First-principles data

crystal; space group; case; functional; result
MgPd8; I4/mmm; -; r2SCAN meta-GGA; "real part of the dielectric function at 633 nm -14; ε_2 at 633 nm 19"
CsUO3F; P21/m; -; r2SCAN meta-GGA; "n(O 2p) per atom summed over filled states 4.5; oxygen 2p band centre (filled states only, valence band top at zero) -2.28 eV; n(F 2p) per atom summed over filled states 5.6; fluorine 2p band centre (filled states only, valence band top at zero) -3.11 eV"
Bi2MgO4; C2/m; substitutional Li impurity at the Mg site, in the growth environment that most promotes this defect; r²SCAN with HSE06 band edges; "E_form at the VBM (q = +1) 1.04 eV; E_form at the VBM (q = 0) 1.07 eV; E_form at the VBM (q = -1) 1.66 eV"
Sr2IrInC; P4/mmm; -; r2SCAN meta-GGA; "ħω_p (intraband, unscreened) 4.50 eV; lowest of the three principal unscreened plasma energies 4.24 eV; lowest plasmon energy 13.20 eV; LSPR quality factor −ε′/ε″ (λ = 633 nm) 0.72; percentage of solar radiation absorbed by an opaque slab 40 %; fraction of daylight transmitted by a 10-nm-thick film 41 %"